| compound | space group | system | functional | remark | highest power factor normalised by the relaxation time at 300 K [×10¹⁰ W/(m K² s)] | highest power factor normalised by the relaxation time at 600 K [×10¹⁰ W/(m K² s)] | highest power factor normalised by the relaxation time at 900 K [×10¹⁰ W/(m K² s)] |
|---|---|---|---|---|---|---|---|
| AuSnY | P63mc | holes | r2SCAN + spin-orbit coupling | The undoped crystal's own electrons and holes change the coefficient by 10 μV/K or more up to 10²⁰ per cm³ at 300 K, up to 10²⁰ at 600 K and up to 10²⁰ at 900 K, and the second set's often at heavier doping and lower temperature too. Those values, of which some even have their sign reversed, hang on the overlap, and on giving electrons and holes the same relaxation time. r2SCAN can close a real gap. HSE06 gives these bands no gap | 0.65 | 1.4 | 4.5 |
| BLaS3 | Pna21 | holes | r2SCAN + spin-orbit coupling | - | 15 | 22 | 24 |
| BaInNbO6Sr | F-43m | electrons in the conduction band | r2SCAN + spin-orbit coupling | - | 29 | 40 | 43 |
| moganite (SiO2) | C2/c | holes | HSE06 + spin-orbit coupling | The holes are so heavy that they may hop rather than move in bands, which the calculation assumes | 15 | 21 | 21 |